Computed values

Q: What does r2SCAN with HSE06 band edges give for Al on Zr's site in K2Zr(BO3)2 [R-3m] (remark: further charges may be stable)?
A: The 0–0 transition energy for electron capture starting from charge state 0 is 3.83 eV, the lattice reorganization energy λ (e⁻ capture, initial q = 0) is 1.27 eV, the avg. phonon energy (e⁻ capture at q = 0) is 92 meV, the Huang–Rhys factor (lower bound) for electron capture in the 0 charge state is 13.9, the classical energy barrier to non-radiative electron capture by the defect in charge state 0 is 1.28 eV and the luminescence band maximum for radiative capture of an electron by the defect with charge 0 is 2.55 eV.

Task: estimate the r2SCAN with HSE06 band edges result for a strontium dopant on a silver site (Sr_Ag) in Cu2AgPS4 [I-42m, tetragonal].
Answer: zero-phonon line (ZPL) for hole capture at q = -1 1.66 eV, relaxation energy E_rel (hole capture, initial charge -1) 0.32 eV, mean energy of the phonons coupled to hole capture by a centre of charge -1 24 meV, lower-bound estimate of the Huang–Rhys parameter S for hole trapping in charge state -1 13.5, classical activation energy for non-radiative capture of a hole by the defect with charge -1 1.41 eV and emission peak energy for radiative hole capture in charge state -1 1.34 eV

Task: estimate the r2SCAN with HSE06 band edges result for a lithium dopant on a tin site (Li_Sn) in tin(II) oxysulfate (Sn2O(SO4)) [P-421c, tetragonal] (site 8e at 0.02 0.29 0.76).
Answer: 0–0 transition energy for electron capture starting from charge state 0 3.28 eV, lattice reorganization energy λ (e⁻ capture, initial q = 0) 1.28 eV, avg. phonon energy (e⁻ capture at q = 0) 58 meV, classical energy barrier to non-radiative electron capture by the defect in charge state 0 0.78 eV, luminescence band maximum for radiative capture of an electron by the defect with charge 0 2.00 eV and PL band width W(300 K) for electron capture by the 0 state 0.71 eV

Q: What does r2SCAN+rVV10 with HSE06 band edges give for antisite selenium on the aluminum sublattice (Se_Al) in aluminum selenide (Al2Se3) [Cc, monoclinic] (site 4a at 0.03 0.25 0.5)?
A: The 0–0 transition energy for electron capture starting from charge state 0 is 1.93 eV, the lattice reorganization energy λ (e⁻ capture, initial q = 0) is 0.54 eV, the avg. phonon energy (e⁻ capture at q = 0) is 28 meV, the Huang–Rhys factor (lower bound) for electron capture in the 0 charge state is 19.0, the classical energy barrier to non-radiative electron capture by the defect in charge state 0 is 0.90 eV and the luminescence band maximum for radiative capture of an electron by the defect with charge 0 is 1.39 eV.